DFT results

With r²SCAN, we obtain for NaBrF6 (space group R-3) a unit-cell volume (hexagonal axes, 24 atoms) of 347.8 Å³.
With GGA-PBE, we obtain for LuAuGe (space group P6_3mc) a cell volume (6 atoms) of 122.6 Å³.
With r2SCAN+U, we obtain for LaCr3(BO3)4 (space group R32) a unit cell volume (hexagonal axes) of 600.6 Å³ and a number of formula units Z of 3.
With GGA-PBEsol, we obtain for HfIrPd (space group Cmcm) a unit-cell volume of 199.0 Å³, a number of atoms in the cell of 12 and a volume per atom of 16.59 Å³.
With r2SCAN+rVV10, we obtain for Sb4Se3S3 (space group Pmc2_1) a cell volume V (20 atoms) of 518.2 Å³.
Calculations on beta-Ca2(SO4)2·H2O with r²SCAN yield a unit-cell volume (Z = 3) of 539.1 Å³ and a volume per atom of 11.98 Å³.
Calculations on TaFe3Ni12 (space group P4/mmm) with r²SCAN yield a unit cell volume of 178.6 Å³ and a number of atoms in the cell of 16.
Calculations on CV2 (space group P-3m1) with AM05 yield a cell volume V of 31.74 Å³, a number of formula units Z of 1 and a volume per atom of 10.58 Å³.
With rMS-RPBEl, we obtain for InB3P2As2 (space group P3m1) a cell volume V of 132.4 Å³ and a number of formula units Z of 1.
Calculations on SrAg5In7 (space group Imm2) with r2SCAN+rVV10 yield a unit cell volume of 566.3 Å³, a number of formula units Z of 2 and a volume per atom of 21.78 Å³.
Calculations on Nb2C (space group P-3m1) with PET-OMat-S (machine-learned potential) yield a volume of the unit cell of 42.91 Å³ and a number of atoms in the cell of 3.
Calculations on Ca6Cu2N (space group P2_1/c) with r²SCAN yield a unit cell volume of 486.2 Å³ and a number of formula units Z of 2.